Computed values

Calculations on orthorhombic Hf<sub>2</sub>TiAl (#51) with r²SCAN yield a plasma frequency of 3.00 eV, a v<sub>F</sub>,rms of 3.51 ×10⁵ m/s, a ρ<sub>0</sub> × λ of 21.0 ×10⁻¹⁶ Ω m², a smallest intraband plasma frequency of 1.98 eV, a ħω_p (max) of 4.29 eV and a resistivity scaling figure of merit ρλ for the best axis of 11.8 ×10⁻¹⁶ Ω m².
With r²SCAN, we obtain for Ti2Ni4Cu3 (P-3m1) a maximum ρλ over the transport axes of 26.6 ×10⁻¹⁶ Ω m².
Calculations on BaZr₅TlN (Pmmn) with PBEsol yield a D<sub>calc</sub> of 6.94 g cm⁻³, a ΔE vs. competing phases of 77 meV atom⁻¹ and a DOS at the Fermi level of 1.01 per eV per atom.
Calculations on rhombohedral LaPd<sub>2</sub>In (#166) with MS2 yield a ΔH<sub>f</sub> of -0.77 eV per atom.
Calculations on RbSiTe3 (P-1) with r²SCAN+rVV10 yield a calculated E<sub>gap</sub> of 1.31 eV.
Calculations on a tetragonal ZrCr<sub>2</sub>(110) slab (#141) (terminated by half a layer of Cr, with Zr beneath) with r²SCAN yield a magnetization integrated within the sphere around each topmost Cr atom of 3.40 μ_B.
Calculations on MnPt9Ge2 (P4/mmm) with r²SCAN yield an electron occupation of the 3d subshell per manganese atom of 5.4, an E<sub>F</sub>-referenced center of mass of the occupied Mn 3d partial DOS of -2.78 eV, an electron occupation of the 5d subshell per platinum atom of 9.0, an E<sub>F</sub>-referenced center of mass of the occupied Pt 5d partial DOS of -3.52 eV, an electron occupation of the 4s subshell per germanium atom of 1.6 and an E<sub>F</sub>-referenced center of mass of the occupied Ge 4s partial DOS of -8.86 eV.
With r²SCAN, we obtain for tetragonal Hf<sub>6</sub>BiTe (#123) a D<sub>calc</sub> of 13.23 g cm⁻³, a ΔE vs. competing phases of 84 meV atom⁻¹, a cohesive energy E<sub>c</sub> of 5.55 eV per atom and a DOS at the Fermi level of 0.79 per eV per atom.
With r²SCAN, we obtain for Al4SiO8 (C2/m) a frequency of the strongest IR mode of 682 cm⁻¹, an IR intensity of the most intense mode of 2135 km/mol, a total infrared intensity of 10509 km/mol and a highest polar LO phonon frequency of 994 cm⁻¹.
Calculations on Hg3SnZnTe5 (R3m) (on the lattice of Pb3SnZnTe5) with PBEsol (remark: doubtful: a control may not isolate what it is meant to, or may not be quite as described) yield a DOS near E<sub>F</sub> (about ±0.2 eV) of 0.308 states/eV per atom.
Calculations on Mg on the La site (Mg<sub>La</sub>) in orthorhombic La<sub>2</sub>(SeO<sub>3</sub>)<sub>3</sub> (#62) (at the allowed chemical potentials that minimize its formation energy) with r²SCAN with HSE06 band edges (remark: further charges may be stable) yield a ΔE<sub>f</sub>(q = +1) with the Fermi energy at the VBM of 1.73 eV, a ΔE<sub>f</sub>(q = 0) with the Fermi energy at the VBM of 2.42 eV and a ΔE<sub>f</sub>(q = -1) with the Fermi energy at the VBM of 3.54 eV.
With r²SCAN, we obtain for tetragonal Co<sub>3</sub>Ni<sub>12</sub>Al (#123) a plasma frequency of 5.14 eV, a v<sub>F</sub>,rms of 3.63 ×10⁵ m/s, a ρ<sub>0</sub> × λ of 9.16 ×10⁻¹⁶ Ω m², a smallest intraband plasma frequency of 4.49 eV, a ħω_p (max) of 5.43 eV and a resistivity scaling figure of merit ρλ for the best axis of 7.78 ×10⁻¹⁶ Ω m².
Calculations on trigonal Pt<sub>3</sub>Sb<sub>2</sub> (#164) with r²SCAN yield a principal EFG component V<sub>zz</sub> at the Sb site of 17.2 ×10²¹ V/m², an antimony electric field gradient (EFG) asymmetry parameter of 0.00, an absolute value of eQV_zz/h at the antimony nucleus of 226 MHz and a highest NQR transition frequency for Sb of 67.8 MHz.
Calculations on tetragonal La<sub>4</sub>InSb<sub>2</sub> (#122) with r²SCAN+rVV10 yield a plasma frequency of 1.42 eV, a v<sub>F</sub>,rms of 1.70 ×10⁵ m/s, a ρ<sub>0</sub> × λ of 46.3 ×10⁻¹⁶ Ω m², a smallest intraband plasma frequency of 1.38 eV, a ħω_p (max) of 1.49 eV and a resistivity scaling figure of merit ρλ for the best axis of 43.7 ×10⁻¹⁶ Ω m².
With r²SCAN, we obtain for tetragonal LaY<sub>2</sub>Cu<sub>3</sub> (#123) a stiffness matrix element C<sub>11</sub> of 105 GPa, a stiffness matrix element C<sub>12</sub> of 47.1 GPa, a stiffness matrix element C<sub>13</sub> of 49.4 GPa, a stiffness matrix element C<sub>33</sub> of 110 GPa, a stiffness matrix element C<sub>44</sub> of 28.0 GPa and a stiffness matrix element C<sub>66</sub> of 35.3 GPa.
Calculations on rhombohedral Ca<sub>3</sub>Pt<sub>7</sub>Cu<sub>2</sub> (#166) with r²SCAN yield a DOS(E<sub>F</sub>) (with SOC) of 0.54 per eV per atom and a cohesive energy per atom with spin-orbit coupling (SOC) of 4.95 eV per atom.
Calculations on a neutral N vacancy in Sc2In2N (R-3m) (N-rich) with r²SCAN yield a formation enthalpy of 4.88 eV.
With r²SCAN+rVV10, we obtain for Pnma NiSi(001) on I41/a CaWO4(001) (remark: this method failed a lab check: work of separation) a separation work of 0.796 J/m².
With r²SCAN+U, we obtain for monoclinic CoPtCrO<sub>6</sub> (#15) a plasma frequency of 1.23 eV, a v<sub>F</sub>,rms of 1.69 ×10⁵ m/s, a ρ<sub>0</sub> × λ of 58.1 ×10⁻¹⁶ Ω m², a smallest intraband plasma frequency of 0.92 eV, a ħω_p (max) of 1.55 eV and a resistivity scaling figure of merit ρλ for the best axis of 37.7 ×10⁻¹⁶ Ω m².
Calculations on N on O's site in β-Sr2SiO4 (P21/c) (site 4e at 0.29 0.0 0.57) with r²SCAN with HSE06 band edges yield a (+3/+2) charge transition level below the CBM of 5.88 eV, a (+2/+1) charge transition level above the VBM of 1.10 eV, a (+2/+1) charge transition level below the CBM of 5.24 eV, a (+1/0) charge transition level above the VBM of 1.93 eV and a donor ionization energy (+1/0) of 4.41 eV.
Calculations on orthorhombic TmFeH<sub>4</sub> (#63) with r²SCAN yield a volume of 7.8 Å3/atom.
With r²SCAN, we obtain for Ba2Pd6AuGe (C2/m) a principal EFG component V<sub>zz</sub> at the Ba site of 1.84 ×10²¹ V/m², a barium electric field gradient (EFG) asymmetry parameter of 0.47, an absolute value of eQV_zz/h at the barium nucleus of 10.5 MHz, a highest NQR transition frequency for Ba of 5.44 MHz, a principal EFG component V<sub>zz</sub> at the Ge site of -13.2 ×10²¹ V/m² and a germanium electric field gradient (EFG) asymmetry parameter of 0.30.
Calculations on GaP (110) [F-43m]/Sr<sub>3</sub>P<sub>2</sub>O<sub>8</sub> (0001) [R-3m] with r²SCAN+rVV10 yield a separation work of 0.27 J/m², a minimum interfacial distance of 3.17 Å and a dipole-induced potential shift at the interface of 0.45 eV.
Calculations on monoclinic LiUTa<sub>2</sub>N<sub>4</sub> (#10) with r²SCAN yield a volume of 11.3 Å3/atom.